Compound, Space group, Theory, Result
Au3GeSb, "C2/m, No. 12", r2SCAN meta-GGA, average Bader volume per Au atom 22.5 Å^3; average Bader volume per Ge atom 17.1 Å^3; average Bader volume per Sb atom 23.6 Å^3
Mn2Sn, "Pnma, No. 62", r2SCAN meta-GGA, average Bader volume per Mn atom 14.3 Å^3; average Bader volume per Sn atom 23.0 Å^3
La2Ir4Ge3As, "P-4m2, No. 115", r2SCAN meta-GGA, average Bader volume per La atom 20.2 Å^3; average Bader volume per Ir atom 21.7 Å^3; average Bader volume per Ge atom 14.7 Å^3; average Bader volume per As atom 16.0 Å^3
Cu2HfSi, "Cmcm, No. 63", r2SCAN meta-GGA, average Bader volume per Cu atom 13.7 Å^3; average Bader volume per Hf atom 13.7 Å^3; average Bader volume per Si atom 15.7 Å^3
Cs6Ag2O, "P63mc, No. 186", r2SCAN meta-GGA, average Bader volume per Cs atom 48.5 Å^3; average Bader volume per Ag atom 68.8 Å^3; average Bader volume per O atom 18.6 Å^3
TiVCoAl, "F-43m, No. 216", r2SCAN meta-GGA, average Bader volume per Ti atom 10.3 Å^3; average Bader volume per V atom 13.6 Å^3; average Bader volume per Co atom 19.5 Å^3; average Bader volume per Al atom 10.7 Å^3
Ca3Y3Ge4, "Amm2, No. 38", r2SCAN meta-GGA, average Bader volume per Ca atom 15.4 Å^3; average Bader volume per Y atom 23.1 Å^3; average Bader volume per Ge atom 34.2 Å^3
FePd8Zn2, "Immm, No. 71", r2SCAN meta-GGA, average Bader volume per Fe atom 10.7 Å^3; average Bader volume per Pd atom 16.3 Å^3; average Bader volume per Zn atom 10.7 Å^3
RbMg2Cd2As3, "R-3m, No. 166", r2SCAN+rVV10, average Bader volume per Rb atom 28.3 Å^3; average Bader volume per Mg atom 7.3 Å^3; average Bader volume per Cd atom 24.1 Å^3; average Bader volume per As atom 39.1 Å^3
Fe2Rh3Pt4, "C2/m, No. 12", r2SCAN meta-GGA, average Bader volume per Fe atom 9.7 Å^3; average Bader volume per Rh atom 14.2 Å^3; average Bader volume per Pt atom 16.5 Å^3
TlAgTiTe3, "P21/m, No. 11", r2SCAN+rVV10, average Bader volume per Tl atom 29.9 Å^3; average Bader volume per Ag atom 20.1 Å^3; average Bader volume per Ti atom 11.2 Å^3; average Bader volume per Te atom 35.5 Å^3
InVO(PO4), P-1, r2SCAN+U, average Bader volume per In atom 17.0 Å^3; average Bader volume per V atom 7.9 Å^3; average Bader volume per P atom 2.7 Å^3; average Bader volume per O atom 13.1 Å^3
TlZn4Sb3O12, R3, r2SCAN meta-GGA, average Bader volume per Tl atom 24.8 Å^3; average Bader volume per Zn atom 10.1 Å^3; average Bader volume per Sb atom 9.2 Å^3; average Bader volume per O atom 13.4 Å^3
Li2(O2)Br2, "C2/m, No. 12", r2SCAN+rVV10, average Bader volume per Li atom 3.8 Å^3; average Bader volume per Br atom 38.1 Å^3; average Bader volume per O atom 16.2 Å^3
NiSnO3, R3c, r2SCAN+U, average Bader volume per Ni atom 9.0 Å^3; average Bader volume per Sn atom 10.1 Å^3; average Bader volume per O atom 12.0 Å^3
FeTeSe, "Pmn21, No. 31", r2SCAN meta-GGA, average Bader volume per Fe atom 12.4 Å^3; average Bader volume per Te atom 29.0 Å^3; average Bader volume per Se atom 25.6 Å^3